Computed values

DFT-r2SCAN predicts that monoclinic GaMgBaLiGeN$_{4}$ (space group P2/m) has a total magnetic moment per atom of 0.0 μB per atom.